First-principles data

Within r2SCAN meta-GGA, NiRh3 (space group I4/mmm) is found to have a DOS within ~0.4 eV of E_F of 1.205 states/eV per atom, a spin polarization near E_F of -16.22 % and a largest atomic spin magnetic moment of 0.934 μB.